First-principles data

PET-OMAD-S (machine-learned potential) gives Ga5Al3Sb2As6 (space group Amm2) a cell volume V (32 atoms) of 773.1 Å³ and a volume per atom of 24.16 Å³.

DFT-r2SCAN gives tetragonal Pt8Mo (space group I4/mmm) a unit-cell volume (Z = 2) of 275.3 Å³ and a volume per atom of 15.29 Å³.